Calculations on U2N2Se (space group #164) with DFT (r2SCAN) yield a U 6d orbital occupancy per atom of 1.8, an occupied U 6d band center relative to the Fermi level of -4.11 eV, a U 5f orbital occupancy per atom of 2.8, an occupied U 5f band center relative to the Fermi level of -1.26 eV, a N 2p orbital occupancy per atom of 3.7 and an occupied N 2p band center relative to the Fermi level of -3.82 eV.
Calculations on HfRuRhGe (space group #119) with DFT (r2SCAN) yield a mean ε2 over 800–2500 nm (interband only, no Drude term) of 7.3.
Calculations on Zr(PO4)F (space group #15) with DFT (r2SCAN) yield a pressure dependence ∂νi/∂P of the highest-frequency vibration of 4.6 cm-1/GPa, a −∂ln ν/∂ln V for the topmost phonon mode of 0.14, a smallest Gruneisen parameter of phonon modes at 50 cm-1 and above of -1.5 and an elastic bulk modulus of 34 GPa.
With DFT (r2SCAN), we obtain for ThHfN2Se (space group #11) a ΔEf of -2.00 eV per atom.